Cu2La2O2TeS (space group P4mm), N-on-S substitution; HSE (remark: further charges may be stable); transition level above valence band (0/-1) 0.43 eV; transition level below conduction band (0/-1) 1.88 eV